Within r2SCAN, pyrite-type GeN2 is found to have an electron Frohlich coupling of 0.773, an electron polaron binding of 64 meV, an electron polaron mass of 0.61 m_e, a hole Frohlich coupling of 0.926, a hole polaron binding of 77 meV and a hole polaron mass of 0.71 m_e.